Calculated properties

Calculations on Lu2ZnGe2 (Immm) with BLYP (remark: doubtful: it includes the strain energy of another functional's geometry) yield an E_f of -0.4 eV per atom.
Calculations on CoNi6Al (P4/mmm, no. 123) with r2SCAN yield an E_f of -0.2 eV per atom.
Calculations on Y2Mn2Te5 (P6_3/mmc, no. 194) with r²SCAN+rVV10 yield an E_f of -1.1 eV per atom.
Calculations on Na6U2Mo4O21 (P-1) with r2SCAN yield an E_f of -2.5 eV per atom.
Calculations on La2RuAuC (P4/mmm, no. 123) with r2SCAN yield an E_f of -0.5 eV per atom.
Calculations on Rb2AuAsS4 (P2_1/m, no. 11) with r²SCAN+rVV10 yield an E_f of -0.8 eV per atom.
Calculations on LaYTl2Te3S (Pm, no. 6) with PET-MAD-S 1.6 (machine-learned potential) yield an E_f of -1.4 eV per atom.
With r2SCAN, we obtain for Sc3Au2Hg3 (P-62m, no. 189) an E_f of -0.6 eV per atom.